Calculated properties

DFT (PBEsol) gives tetragonal CuCdHgGaTe$_{4}$ (space group I$\bar{4}$) a cell volume V (Z = 2) of 487.2 Å³.
DFT (PBE) gives TiMo2Co2Si3 (space group Cmcm) a cell volume V of 423.7 Å³, a number of formula units Z of 4 and a volume per atom of 13.24 Å³.